Computed values

Rb$_{3}$NbSe$_{4}$ (I-43m); DFT-PBEsol; harmonic average of the effective mass of holes over crystal directions 1.166 m0
MgCdZn$_{2}$Te$_{4}$ (P3m1); TASK; harmonic average of the effective mass of holes over crystal directions 0.379 m0
Rb$_{3}$TcO$_{4}$ (I-42m), uniaxially strained by +1% along [100]; DFT-PBEsol (remark: doubtful); harmonic average of the effective mass of holes over crystal directions 4.866 m0
Mg$_{2}$Cd$_{2}$SeS$_{3}$ (Imm2); mBJ; harmonic average of the effective mass of holes over crystal directions 0.532 m0
K$_{2}$TeI$_{2}$Br$_{2}$ (Amm2); DFT (r2SCAN) (remark: doubtful); harmonic average of the effective mass of holes over crystal directions 3.162 m0
CsRbTe (F-43m); DFT (LDA); harmonic average of the effective mass of holes over crystal directions 1.997 m0; G$_{VRH}$ 5.07 GPa; modulus of elasticity (Hill average) 13.81 GPa; elastic constant C$_{11}$ 25.19 GPa; elastic constant C$_{12}$ 12.46 GPa
C$_{5}$H$_{7}$N$_{11}$O$_{6}$ (P-1), under 2 GPa; rVV10 (remark: doubtful); harmonic average of the effective mass of holes over crystal directions 8.561 m0
KLaO$_{2}$ (R3m); DFT-PBEsol (remark: doubtful); harmonic average of the effective mass of holes over crystal directions 2.705 m0
Zn$_{4}$SSe$_{2}$Te (P-4m2); DFT-PBEsol; harmonic average of the effective mass of holes over crystal directions 0.236 m0; G$_{VRH}$ 28.37 GPa; modulus of elasticity (Hill average) 74.03 GPa; elastic constant C$_{11}$ 110.2 GPa; elastic constant C$_{12}$ 30.26 GPa
BaSe$_{3}$ (Pc); rev-vdW-DF2; harmonic average of the effective mass of holes over crystal directions 0.188 m0
BaHSeBr (P63mc); DFT-PBEsol; harmonic average of the effective mass of holes over crystal directions 1.478 m0; elastic constant C$_{11}$ 24.21 GPa; elastic constant C$_{12}$ 27.94 GPa; elastic constant C$_{13}$ 10.21 GPa; elastic constant C$_{33}$ 13.39 GPa
Cd$_{2}$Zn$_{3}$S$_{3}$Te$_{2}$ (R3m); DFT (r2SCAN); harmonic average of the effective mass of holes over crystal directions 0.296 m0
TlCdRhF$_{6}$ (P312); DFT (r2SCAN) (remark: doubtful: two programs disagree under PBEsol); harmonic average of the effective mass of holes over crystal directions 3.107 m0
BaTiO3 (Amm2), +1.5% shear strain between [010] and [100]; revTPSS (remark: doubtful: this method may have relaxed the cell to another structure than the given one); harmonic average of the effective mass of holes over crystal directions 1.147 m0; strain energy 0.982 meV atom⁻¹
K$_{2}$MnCl$_{4}$Br$_{2}$ (I4/mmm), uniaxially strained by +2.4% along [001]; DFT (LDA); harmonic average of the effective mass of holes over crystal directions 1.218 m0; maximum spin magnetic moment on a single atom 2.781 Bohr magnetons; magneto-crystalline anisotropy energy per atom (positive values indicate an easy axis) -0.038 meV atom⁻¹; E$_{MCA}$/V (easy axis positive) -0.232 MJ/m³; μ$_{orb}$ of the most magnetic element 0.001 Bohr magnetons
scheelite-type BaWO$_{4}$ (I4$_{1}$/a); DFT-PBEsol (remark: doubtful); harmonic average of the effective mass of holes over crystal directions 2.901 m0